* hexagonal MnPtGa: r2SCAN, by a search for non-collinear orders total magnetic moment allowing for noncollinear order 3.65 μB per formula unit
* MnCd (Pm-3m): r2SCAN, by a search for non-collinear orders total magnetic moment allowing for noncollinear order 2.62 μB per formula unit